Calculated properties

When ZrMn$_{2}$O$_{6}$ (P$\bar{3}$1m, No. 162) (at 7.5 gigapascals) is calculated with HSE06 (remark: not the ground state), the computed band-gap energy is 3.67 eV. We ran PBEsol on TiV$_{2}$Sb (P4$_{2}$/mmc, No. 131) and found that its DOS near E$_{F}$ (about ±0.4 eV) is 1.181 states/eV per atom.